| compound | space group | functional | total spin moment per formula unit [μB] |
|---|---|---|---|
| ScMnPb | Pnma, #62 | vdW-DF-cx | 0.00 |